Calculated properties

BaAuO2 (C2/m), temperature: 300 by Boltzmann equation in the hybrid HSE06 → average κL at 300 K (HSE06, BTE) 3.61 W/m·K, phonon thermal conductivity κph in the direction where it is lowest, from the Boltzmann equation with HSE06 at 300 K 2.50 W/m·K, max-to-min anisotropy ratio of the phonon thermal conductivity at 300 K from HSE06 BTE calculations 2.19, avg. phonon linewidth/frequency (300 K, BTE, HSE06) 3.20 %, relative coherence contribution to the lattice thermal conductivity at 300 K (BTE, HSE06) 5.10 %